| Compound | Space group | Case | Method | Remark | Result |
|---|---|---|---|---|---|
| SnAu2Cs2S4 | Fddd, orthorhombic | (001) surface, CsAu-terminated, with 2 S beneath, from the bulk band edges | r²SCAN+rVV10 | - | surface ionization potential (IP) 5.21 eV |
| Bi2Ba3 | R-3c, rhombohedral | - | r²SCAN+rVV10 | - | calculated minimum direct band gap with spin-orbit coupling 0.65 eV |
| ordered Sc0.5Ga0.5N | P3m1, trigonal | - | DFT (PBEsol) | without LO-TO splitting | top zone-centre optical mode 617 cm^-1 |
| Pd7InAu4 | P-43m, cubic | - | DFT (PBEsol) | doubtful: the cell and its end members may not have kept one structure | mixing energy relative to AuIn2 and AuPd2 in the Fm-3m structure -115.1 meV atom⁻¹ |
| Co3(AsO4)2·8H2O | C2/m, monoclinic | - | r²SCAN+U+rVV10 | - | arsenic electric field gradient (Vzz) 3.35 ×10²¹ V/m²; EFG asymmetry (As) 0.86; As quadrupolar coupling constant CQ (absolute value) 25.2 MHz; highest As NQR frequency 14.0 MHz |
| Cd2TlCs3Br8 | P-3m1, trigonal | - | r²SCAN+rVV10 | - | Cd–Br nearest-neighbor distance 2.52 Å; Tl–Br nearest-neighbor distance 3.11 Å; Cs–Br nearest-neighbor distance 3.43 Å |
| Au3ScY2 | P4/mmm, tetragonal | - | DFT (r2SCAN) | - | yttrium electric field gradient (Vzz) -1.26 ×10²¹ V/m²; EFG asymmetry (Y) 0.00; scandium electric field gradient (Vzz) 0.87 ×10²¹ V/m²; EFG asymmetry (Sc) 0.00; Sc quadrupolar coupling constant CQ (absolute value) 4.65 MHz; highest Sc NQR frequency 0.997 MHz |
| a-Ge–Se–S (42 at.% Ge, 23 at.% Se and 35 at.% S) | - | - | r²SCAN+rVV10 | a learned potential made the glass | isochoric specific heat capacity from harmonic phonons at 100 K 0.250 J g⁻¹ K⁻¹; isochoric specific heat capacity from harmonic phonons at 150 K 0.314 J g⁻¹ K⁻¹; isochoric specific heat capacity from harmonic phonons at 200 K 0.350 J g⁻¹ K⁻¹; isochoric specific heat capacity from harmonic phonons at 250 K 0.371 J g⁻¹ K⁻¹; isochoric specific heat capacity from harmonic phonons at 300 K 0.383 J g⁻¹ K⁻¹; isochoric specific heat capacity from harmonic phonons at 400 K 0.397 J g⁻¹ K⁻¹ |
| Pd4Th3 | R-3, rhombohedral | - | DFT (r2SCAN) | - | formation energy -0.82 eV/atom |
| Cr2Ba3S6 | R-3c, rhombohedral | - | DFT (r2SCAN) | - | vibrational free energy at 50 K 33 meV atom⁻¹; vibrational free energy at 100 K 30 meV atom⁻¹; vibrational free energy at 200 K 12 meV atom⁻¹; vibrational free energy at 298 K -17 meV atom⁻¹; vibrational free energy at 600 K -147 meV atom⁻¹; vibrational free energy at 1000 K -379 meV atom⁻¹ |
| ordered Hf0.75Zr0.25O2 | R-3m, rhombohedral | under 5 GPa | DFT (r2SCAN) | - | electron effective mass m* 1.21 m₀ |
| Sn2Ir2Ba | I4/mmm, tetragonal | - | DFT (r2SCAN) | - | second-order elastic constant C11 149 GPa; second-order elastic constant C12 74.5 GPa; second-order elastic constant C13 98.9 GPa; second-order elastic constant C33 161 GPa; second-order elastic constant C44 33.3 GPa; second-order elastic constant C66 28.0 GPa |
| FeAl | Pm-3m | -2% uniaxial strain along [110] | SevenNet-l3i5 (machine-learned potential) | - | strain energy 4.181 meV atom⁻¹; applied uniaxial stress (σ > 0 for tension) -5.652 GPa |
| LiFe(SO4)(OH) | P21/c | - | hybrid DFT (HSE06) | - | maximum absolute site-projected moment within Fe spheres 3.46 μB |
| RbLuO2 | P63/mmc | neutral O vacancy, 32-atom cell | hybrid DFT (HSE06) | - | calculated largest Eg near the Fermi energy 3.140 eV; calculated E_LUMO − E_HOMO 1.519 eV |
| TiO2(110) [P4_2/mnm]/InAs(110) [F-43m] | - | - | r²SCAN+rVV10 with HSE06 band edges | - | valence band discontinuity ΔEv (positive if higher in TiO2) -1.87 eV; conduction band discontinuity ΔEc (positive if higher in TiO2) 1.22 eV |
| ordered Ga1.5Al0.5O3 | R-3, rhombohedral | H_i defect | hybrid DFT (HSE06) | - | (+/-) CTL above the VBM 4.98 eV; (+/-) CTL below the CBM 0.31 eV |
| K4(O2)3 (potassium sesquioxide) | Cc, monoclinic | - | DFT (r2SCAN) | - | saturation magnetisation μ_0M_s 0.14 T; spin polarisation P(EF) -100 % |
| Zn2Au6Ca | P6/mmm, hexagonal | - | DFT (r2SCAN) | - | rigidity modulus 24.2 GPa; modulus of elasticity 67.0 GPa; Poisson's ratio 0.38; mass density 11.8 g/cm3; B 95.3 GPa; A^U 0.55 |
| Pt3PdSc2Si4 | P-4m2, tetragonal | - | DFT (r2SCAN) | - | mean imaginary dielectric constant ε₂ due to interband transitions at wavelengths of 800 to 2500 nm 22 |
| MoYF6 | R-3, rhombohedral | - | r²SCAN+U | - | yttrium electric field gradient (Vzz) -0.39 ×10²¹ V/m²; EFG asymmetry (Y) 0.00; molybdenum electric field gradient (Vzz) -0.171 ×10²¹ V/m²; EFG asymmetry (Mo) 0.00; Mo quadrupolar coupling constant CQ (absolute value) 0.091 MHz; highest Mo NQR frequency 0.027 MHz |
| Li3BN2 | P21/c | interstitial N | r²SCAN with HSE06 band edges | - | (+/0) CTL above the VBM 0.68 eV; (+/0) CTL below the CBM 4.03 eV; (0/-) CTL above the VBM 2.28 eV; (0/-) CTL below the CBM 2.43 eV; (2-/3-) CTL above the VBM 3.33 eV; (2-/3-) CTL below the CBM 1.37 eV |
| IrCa2Sr2O6 | C2, monoclinic | - | DFT (r2SCAN) | - | hull distance 21 meV atom⁻¹; E_coh 5.47 eV/atom; mass density 5.95 g/cm3; heat of formation with spin-orbit effects included -2.585 eV/atom |
| UTlCl6 | C2/m, monoclinic | - | r²SCAN+rVV10 shifted to the HSE06 gap | - | refractive index along the b axis at 589 nm 1.93; refractive index at 589 nm at 10° to the c axis 1.94; n(589 nm) nearly ⊥ bc 1.95 |